Calculated properties

We ran the study of adsorption in HSE06 (starting from r²SCAN's structures) on BiZr₃Te(001) surface [P2₁/m] and found that its HSE06 ΔE_ads(H) is -0.83 eV. When CdHgZr(001) surface [Pnma] is calculated with the study of adsorption in HSE06 (starting from r²SCAN's structures), the HSE06 ΔE_ads(H) is 0.09 eV, the energy of adsorption of OH from the Heyd–Scuseria–Ernzerhof (HSE06) functional is 0.11 eV and the HSE06 adsorption energy of H relative to that of OH is -0.02 eV. When Al₂Ta₃Si₄(001) surface [C2] is calculated with the study of adsorption in HSE06 (starting from r²SCAN's structures), the HSE06 ΔE_ads(H) is -0.746 eV.